Computed values

- Zr4NbFe5 [P4/mmm, tetragonal]: r2SCAN plasma frequency 3.16 eV, rms Fermi velocity 3.44 ×10⁵ m/s, resistivity times mean free path 18.2 ×10⁻¹⁶ Ω m², lowest plasma frequency 2.65 eV, highest plasma frequency 3.39 eV, resistivity times mean free path along best axis 16.0 ×10⁻¹⁶ Ω m²
- Ta2VC2 [R-3m]: r2SCAN plasma frequency 5.05 eV, rms Fermi velocity 6.14 ×10⁵ m/s, resistivity times mean free path 12.3 ×10⁻¹⁶ Ω m², lowest plasma frequency 4.77 eV, highest plasma frequency 5.56 eV, resistivity times mean free path along best axis 10.7 ×10⁻¹⁶ Ω m²
- Ca2LaS3 [Immm, orthorhombic]: r2SCAN plasma frequency 3.56 eV, rms Fermi velocity 5.99 ×10⁵ m/s, resistivity times mean free path 24.0 ×10⁻¹⁶ Ω m², lowest plasma frequency 3.35 eV, highest plasma frequency 3.67 eV, resistivity times mean free path along best axis 22.4 ×10⁻¹⁶ Ω m²
- HfTaNb2 [Fm-3m, cubic]: r2SCAN plasma frequency 7.53 eV, rms Fermi velocity 4.88 ×10⁵ m/s, resistivity times mean free path 4.61 ×10⁻¹⁶ Ω m²
- Nb13Rh3 [Amm2, orthorhombic]: r2SCAN plasma frequency 4.34 eV, rms Fermi velocity 4.02 ×10⁵ m/s, resistivity times mean free path 11.7 ×10⁻¹⁶ Ω m², lowest plasma frequency 4.13 eV, highest plasma frequency 4.62 eV, resistivity times mean free path along best axis 11.2 ×10⁻¹⁶ Ω m²
- MgGa2Al [P4/mmm, tetragonal]: r2SCAN plasma frequency 10.50 eV, rms Fermi velocity 14.8 ×10⁵ m/s, resistivity times mean free path 6.86 ×10⁻¹⁶ Ω m², lowest plasma frequency 10.10 eV, highest plasma frequency 10.70 eV, resistivity times mean free path along best axis 6.68 ×10⁻¹⁶ Ω m²
- Pd2PtCu5 [I4/mmm, tetragonal]: r2SCAN plasma frequency 5.26 eV, rms Fermi velocity 6.43 ×10⁵ m/s, resistivity times mean free path 12.3 ×10⁻¹⁶ Ω m², lowest plasma frequency 5.07 eV, highest plasma frequency 5.36 eV, resistivity times mean free path along best axis 11.7 ×10⁻¹⁶ Ω m²
- Ca2Ir2Sn2B [C2/m]: r2SCAN plasma frequency 3.29 eV, rms Fermi velocity 5.33 ×10⁵ m/s, resistivity times mean free path 27.9 ×10⁻¹⁶ Ω m², lowest plasma frequency 1.83 eV, highest plasma frequency 4.08 eV, resistivity times mean free path along best axis 18.3 ×10⁻¹⁶ Ω m²
- Sc2ZrRh5Ge2 [P4/mbm]: r2SCAN plasma frequency 3.78 eV, rms Fermi velocity 5.04 ×10⁵ m/s, resistivity times mean free path 18.5 ×10⁻¹⁶ Ω m², lowest plasma frequency 1.49 eV, highest plasma frequency 6.20 eV, resistivity times mean free path along best axis 7.21 ×10⁻¹⁶ Ω m²
- Ag2Au5Sb [Cmmm, orthorhombic]: r2SCAN plasma frequency 5.19 eV, rms Fermi velocity 8.05 ×10⁵ m/s, resistivity times mean free path 15.4 ×10⁻¹⁶ Ω m², lowest plasma frequency 5.06 eV, highest plasma frequency 5.29 eV, resistivity times mean free path along best axis 15.0 ×10⁻¹⁶ Ω m²
- MoFe3 [Fm-3m, cubic]: r2SCAN plasma frequency 4.53 eV, rms Fermi velocity 4.10 ×10⁵ m/s, resistivity times mean free path 10.7 ×10⁻¹⁶ Ω m², spin polarisation of current -3 %
- La2InGa2 [C2/m, monoclinic]: r2SCAN plasma frequency 1.32 eV, rms Fermi velocity 2.17 ×10⁵ m/s, resistivity times mean free path 69.5 ×10⁻¹⁶ Ω m², lowest plasma frequency 1.27 eV, highest plasma frequency 1.38 eV, resistivity times mean free path along best axis 63.9 ×10⁻¹⁶ Ω m²